{"formula": "orthorhombic NiGd2Si2", "sg": "Cmcm, #63", "xc": "r²SCAN", "cell volume V (Z = 4) [Å³]": 404.2}
{"formula": "MoGaGe", "sg": "P3212", "xc": "r²SCAN", "cell volume V [Å³]": 135.2, "number of atoms in the cell": 9, "volume per atom [Å³]": 15.02}